Calculated properties

orthorhombic FeOsP₂ [No. 26] by r2SCAN -> unit cell volume (Z = 2) 99.28 Å³, volume per atom 12.41 Å³
hexagonal CuInZr [No. 194] by MS0 -> unit cell volume 108.5 Å³, number of atoms in the cell 6